{"compound": "Ge14As17Te12Se57 glass", "method": "r²SCAN+rVV10", "remark": "a learned potential made the glass", "optical dielectric constant": 8.33, "relative permittivity εr (static)": 12.7}
{"compound": "(In2O3)0.25(SnO2)0.362(GeO2)0.237(ZnO)0.15 glass", "method": "r²SCAN+rVV10", "remark": "a learned potential made the glass", "optical dielectric constant": 4.14, "relative permittivity εr (static)": 14.1}